Formula; Space group; System; Method; Formation energy [eV per atom]
ordered InP0.375Sb0.625; Cm, no. 8; ordered Cm structure with 54% unlike-atom pairs; DFT (PBEsol); -0.09
C8H9N3O2S2; P-1, no. 2; -; BEEF-vdW; -0.16
BaPd2P2; I4/mmm, no. 139; -; MACE-MPA-0 (machine-learned potential); -0.77
Sr2BiCl2; I4/mmm, no. 139; -; SevenNet-0 (machine-learned potential); -1.76